{"formula": "CuHg₂GaS₄", "sg": "No. 82", "xc": "DFT-HSE06", "calculated Eg^dir [eV]": 1.02}
{"formula": "Na₅GdMo₄O₁₆", "sg": "No. 88", "xc": "DFT-r2SCAN", "calculated Eg^dir [eV]": 4.32}
{"formula": "C₂H₉GaN₂", "sg": "No. 9", "xc": "DFT-HSE06", "calculated Eg^dir [eV]": 5.31, "calculated electronic band gap Eg with SOC included [eV]": 5.29}
{"formula": "CsAlTe₂", "sg": "No. 122", "xc": "DFT-HSE06", "calculated Eg^dir [eV]": 2.99, "calculated electronic band gap Eg with SOC included [eV]": 2.82}